First-principles data

SrYAgTe2S in Cmcm | r2SCAN+rVV10 shifted to the HSE06 gap | calculated excess of the optical onset over the energy gap 0.56 eV | absorption threshold for vertical transitions at α = 10 μm⁻¹ 3.05 eV | direct optical absorption coefficient α at λ = 589 nm 0.62 per μm | η_max of an ideal 0.5 μm thick solar cell (direct transitions only) 13.8 %